CsCl-type TiRu (+1% (001) biaxial strain) was studied in r2SCAN meta-GGA, where its in-plane ρ0 × λ (⊥ c) equals 16.92 10⁻¹⁶ Ω m², its ρ0 × λ (∥ c) equals 16.34 10⁻¹⁶ Ω m², its E_strain equals 4.376 meV per atom and its average in-plane stress (σxx + σyy)/2 (tensile > 0) equals 4.844 GPa.

Nb (under biaxial strain of +1.5% in the (001) plane, other dimensions fixed) was studied in DFT (PBE), where its in-plane ρ0 × λ (⊥ c) equals 3.953 10⁻¹⁶ Ω m² and its ρ0 × λ (∥ c) equals 3.884 10⁻¹⁶ Ω m².

Within DFT (PBEsol), fluorite-type AuGa2 (+3% uniaxial deformation along [001], cell otherwise fixed) is found to have an in-plane ρ0 × λ (⊥ c) of 10.46 10⁻¹⁶ Ω m², a ρ0 × λ (∥ c) of 9.803 10⁻¹⁶ Ω m², an E_strain of 5.760 meV per atom and a uniaxial stress σ (positive in tension) of 3.147 GPa.

Within r2SCAN meta-GGA, tetragonal In in I4/mmm, No. 139 is found to have an in-plane ρ0 × λ (⊥ c) of 6.742 10⁻¹⁶ Ω m² and a ρ0 × λ (∥ c) of 7.754 10⁻¹⁶ Ω m².

rhombohedral Ba2N in R-3m, No. 166 was studied in DFT (PBEsol), where its in-plane ρ0 × λ (⊥ c) equals 22.18 10⁻¹⁶ Ω m² and its ρ0 × λ (∥ c) equals 82.74 10⁻¹⁶ Ω m².

Within DFT (PBEsol), hexagonal SrB2 in P6/mmm, No. 191 is found to have an in-plane ρ0 × λ (⊥ c) of 10.48 10⁻¹⁶ Ω m² and a ρ0 × λ (∥ c) of 14.72 10⁻¹⁶ Ω m².

Au (under biaxial strain of +2% in the (001) plane, other dimensions fixed) was studied in PW91, where its in-plane ρ0 × λ (⊥ c) equals 8.919 10⁻¹⁶ Ω m², its ρ0 × λ (∥ c) equals 8.962 10⁻¹⁶ Ω m², its E_strain equals 11.51 meV per atom and its average in-plane stress (σxx + σyy)/2 (tensile > 0) equals 4.859 GPa.

hexagonal TiMoN2 in P-6m2, No. 187 was studied in DFT (PBEsol), where its in-plane ρ0 × λ (⊥ c) equals 19.96 10⁻¹⁶ Ω m², its ρ0 × λ (∥ c) equals 59.32 10⁻¹⁶ Ω m², its Hill-averaged Poisson ratio equals 0.220, its aggregate compressional wave velocity VP equals 9.276 km s⁻¹, its polycrystalline shear wave velocity equals 5.555 km s⁻¹ and its Debye temperature (elastic) equals 859.8 K.

Within DFT (PBEsol), tetragonal ZrNb2CN2 in I4/mmm, No. 139 is found to have an in-plane ρ0 × λ (⊥ c) of 5.915 10⁻¹⁶ Ω m², a ρ0 × λ (∥ c) of 13.37 10⁻¹⁶ Ω m², a Hill-averaged Poisson ratio of 0.267, an aggregate compressional wave velocity VP of 8.063 km s⁻¹, a polycrystalline shear wave velocity of 4.549 km s⁻¹ and a Debye temperature (elastic) of 673.9 K.

Within DFT (PBEsol), cubic InTe in Fm-3m, No. 225 (-3% (111) biaxial strain) is found to have an in-plane ρ0 × λ (⊥ c) of 11.84 10⁻¹⁶ Ω m², a ρ0 × λ (∥ c) of 10.51 10⁻¹⁶ Ω m² and an average in-plane stress (σxx + σyy)/2 (tensile > 0) of -2.096 GPa.

tetragonal ordered Ta0.5Nb0.5P in P4/mmm, No. 123 was studied in DFT (PBEsol), where its in-plane ρ0 × λ (⊥ c) equals 5.809 10⁻¹⁶ Ω m², its ρ0 × λ (∥ c) equals 6.221 10⁻¹⁶ Ω m², its Hill-averaged Poisson ratio equals 0.310, its aggregate compressional wave velocity VP equals 5.865 km s⁻¹, its polycrystalline shear wave velocity equals 3.080 km s⁻¹ and its Debye temperature (elastic) equals 408.9 K.

Cu in Fm-3m (+2% uniaxial strain along [111]) was studied in DFT (PBEsol), where its in-plane ρ0 × λ (⊥ c) equals 6.554 10⁻¹⁶ Ω m², its ρ0 × λ (∥ c) equals 6.614 10⁻¹⁶ Ω m², its E_strain equals 2.793 meV per atom and its uniaxial stress σ (positive in tension) equals 4.194 GPa.

Within DFT (PBEsol), trigonal Pt2CuAl in P3m1, No. 156 (cell parameters taken from Ag2CuAl) is found to have an in-plane ρ0 × λ (⊥ c) of 10.11 10⁻¹⁶ Ω m² and a ρ0 × λ (∥ c) of 33.10 10⁻¹⁶ Ω m².

tetragonal LaC2 was studied in r2SCAN meta-GGA, where its in-plane ρ0 × λ (⊥ c) equals 14.95 10⁻¹⁶ Ω m² and its ρ0 × λ (∥ c) equals 9.791 10⁻¹⁶ Ω m².

NiAl in P-6m2 was studied in DFT (PBEsol), where its in-plane ρ0 × λ (⊥ c) equals 14.21 10⁻¹⁶ Ω m² and its ρ0 × λ (∥ c) equals 6.362 10⁻¹⁶ Ω m².

Within DFT (PBE), L11 PtCu is found to have an in-plane ρ0 × λ (⊥ c) of 6.535 10⁻¹⁶ Ω m² and a ρ0 × λ (∥ c) of 14.46 10⁻¹⁶ Ω m².

L12 MgAg3 in Pm-3m (-2.4% biaxial strain in the (001) plane) was studied in r2SCAN meta-GGA, where its in-plane ρ0 × λ (⊥ c) equals 8.772 10⁻¹⁶ Ω m², its ρ0 × λ (∥ c) equals 8.208 10⁻¹⁶ Ω m² and its average in-plane stress (σxx + σyy)/2 (tensile > 0) equals -1.679 GPa.

Within DFT (PBEsol), tetragonal W2Mo in I4/mmm, No. 139 is found to have an in-plane ρ0 × λ (⊥ c) of 7.430 10⁻¹⁶ Ω m² and a ρ0 × λ (∥ c) of 7.271 10⁻¹⁶ Ω m².

Within DFT (PBEsol), gamma-MoC in P-6m2, No. 187 (under an applied pressure of 5 GPa) is found to have an in-plane ρ0 × λ (⊥ c) of 14.95 10⁻¹⁶ Ω m² and a ρ0 × λ (∥ c) of 18.20 10⁻¹⁶ Ω m².

SnCu2Sb in P-6m2 was studied in r2SCAN meta-GGA, where its in-plane ρ0 × λ (⊥ c) equals 9.544 10⁻¹⁶ Ω m² and its ρ0 × λ (∥ c) equals 11.66 10⁻¹⁶ Ω m².

tetragonal TaW2 in I4/mmm, No. 139 was studied in DFT-LDA, where its in-plane ρ0 × λ (⊥ c) equals 8.888 10⁻¹⁶ Ω m² and its ρ0 × λ (∥ c) equals 10.13 10⁻¹⁶ Ω m².

Within RPBE, TiN (-2% axial strain in the [111] direction) is found to have an in-plane ρ0 × λ (⊥ c) of 6.231 10⁻¹⁶ Ω m², a ρ0 × λ (∥ c) of 5.947 10⁻¹⁶ Ω m², an E_strain of 4.955 meV per atom and a uniaxial stress σ (positive in tension) of -8.099 GPa.

Within DFT (PBEsol), AlB2-type NbB2 in P6/mmm (-0.5% uniaxial strain along [0001]) is found to have an in-plane ρ0 × λ (⊥ c) of 6.189 10⁻¹⁶ Ω m², a ρ0 × λ (∥ c) of 5.790 10⁻¹⁶ Ω m², an E_strain of 0.332 meV per atom and a uniaxial stress σ (positive in tension) of -1.845 GPa.

trigonal Mo2TaC2N in P-3m1, No. 164 was studied in DFT (PBEsol), where its in-plane ρ0 × λ (⊥ c) equals 6.229 10⁻¹⁶ Ω m², its ρ0 × λ (∥ c) equals 15.43 10⁻¹⁶ Ω m², its Hill-averaged Poisson ratio equals 0.310, its aggregate compressional wave velocity VP equals 7.035 km s⁻¹, its polycrystalline shear wave velocity equals 3.695 km s⁻¹ and its Debye temperature (elastic) equals 564.1 K.

HfTiSi2 in P4/mmm was studied in r2SCAN meta-GGA, where its in-plane ρ0 × λ (⊥ c) equals 41.92 10⁻¹⁶ Ω m² and its ρ0 × λ (∥ c) equals 43.15 10⁻¹⁶ Ω m².

alpha-WC (under biaxial strain of +3% in the (0001) plane, other dimensions fixed) was studied in DFT (PBE), where its in-plane ρ0 × λ (⊥ c) equals 23.06 10⁻¹⁶ Ω m², its ρ0 × λ (∥ c) equals 35.61 10⁻¹⁶ Ω m², its E_strain equals 50.43 meV per atom and its average in-plane stress (σxx + σyy)/2 (tensile > 0) equals 23.90 GPa.

Within DFT (PBE), hcp Tc in P63/mmc is found to have an in-plane ρ0 × λ (⊥ c) of 5.612 10⁻¹⁶ Ω m² and a ρ0 × λ (∥ c) of 3.891 10⁻¹⁶ Ω m².